First-principles data

crystal  space group  theory  compression modulus [GPa]
Ru3 Sb2 Sc3 Si1  P-62m, no. 189  DFT (r2SCAN)  143
Bi8 Ga15 P8 Ti1  C2, no. 5  r2SCAN+rVV10  62
Nb8 O7 Re4 V2  P4/mmm, no. 123  DFT (r2SCAN)  271
B3 N2 P1  R32, no. 155  rev-vdW-DF2  58
pyrite-type NiAs2  Pa-3  DFT (r2SCAN)  127
B3 Co1 Hf1 Ta2  Cmcm, no. 63  DFT (r2SCAN)  244
Al1 Ba1 In3  I4mm, no. 107  DFT (r2SCAN)  44
In2 Ta1 Ti1  P4/mmm, no. 123  DFT (r2SCAN)  117